Computed values

## Al3In3SbAs5 [Cm, No. 8]
WC results
remark: doubtful: it includes the strain energy of another functional's geometry
energy of mixing from In6SbAs5 and Al6SbAs5 in the Cm structure: -3.465 meV/atom